Simulation summary

At the PET-OMat-S (machine-learned potential) level, Ni4GaSn2Sb in I4/mmm shows a unit cell volume of 276.5 Å³ and a number of formula units Z of 2.
At the DFT (PBEsol) level, NbW6Al in C2/m shows a unit cell volume (Z = 2) of 251.8 Å³ and a volume per atom of 15.74 Å³.
At the r2SCAN meta-GGA level, IrAgB in Fdd2 shows a unit cell volume of 631.7 Å³ and a number of atoms in the cell of 48.
At the r²SCAN+rVV10 level, VCr2CoAs3 in C2/m shows a unit cell volume (28 atoms) of 425.6 Å³.
At the r2SCAN meta-GGA level, HfCoGe in Pnma shows a unit cell volume of 181.3 Å³ and a number of atoms in the cell of 12.
At the DFT (PBEsol) level, MnCo2Al in P4_2/mmc shows a unit cell volume of 178.5 Å³, a number of atoms in the cell of 16 and a volume per atom of 11.16 Å³.
According to HSE06 hybrid DFT, Cu3P2O8 in P-1 (remark: not the ground state) has a unit cell volume (13 atoms) of 145.8 Å³.
According to r2SCAN meta-GGA, Al4In7GaN12 in P3m1 has a unit cell volume (Z = 1) of 322.3 Å³.